compound & symmetry & theory & remark & formation energy [eV/atom] \\
\hline
Sn4SbAsTe2 & P2/m & r²SCAN+rVV10 & - & -0.12 \\
Ru1 Y1 Zn1 & #74 & r²SCAN & - & -0.38 \\
K1 Nb1 O6 Sc2 & #12 & WC & doubtful: it includes the strain energy of another functional's geometry & -2.97 \\
Pu3 S8 Tl4 Zr1 & #166 & r²SCAN+rVV10 & - & -1.46 \\
Br6 Cs1 In1 Na2 & #146 & r²SCAN+rVV10 & - & -1.50 \\
NdTh & R-3m & r²SCAN+rVV10 & - & 0.02 \\
Ag1 H6 Ir1 K2 & #164 & rev-vdW-DF2 & - & -0.27 \\
Cm6NiSbAs & #174 & r²SCAN & - & -0.70 \\
Br2 La1 O2 Y1 & #99 & r²SCAN+rVV10 & - & -3.27 \\
Fe1 Ni2 Se4 & #12 & r²SCAN & - & -0.34 \\
C7 Cl1 F4 N1 & #29 & r²SCAN+rVV10 & - & -0.49 \\
Ce1 K3 La3 S8 & #166 & r²SCAN+rVV10 & - & -2.15 \\